DFT results

AgMgGaTe3 (space group Cc, monoclinic) by HSE06 → E_f -0.60 eV/atom
monoclinic Ga2S3 (space group Cc, monoclinic), substitutional Mg on the Ga site, position 4a, x/a = 0, y/b = 0.07, z/c = 0 by r2SCAN with HSE06 band edges (remark: further charges may be stable) → ZPL energy for electron capture by the 0 charge state 2.08 eV, lattice reorganization energy λ (e⁻ capture, initial q = 0) 0.44 eV, mean energy of the phonons coupled to electron capture by a center of charge 0 35 meV, lower limit of the Huang-Rhys parameter for electron capture at q = 0 12.5, classical electron capture barrier ΔE_b (initial charge 0) 1.54 eV, luminescence peak if a centre of charge 0 captures an electron radiatively 1.64 eV